DFT results

[PBEsol+SOC] orthorhombic Fe₂BC₃ (space group Fmm2): DOS within ~0.4 eV of E_F = 0.460 states/eV per atom, maximum local spin moment = 2.025 μB, maximum on-site orbital magnetic moment (absolute value) = 0.077 μB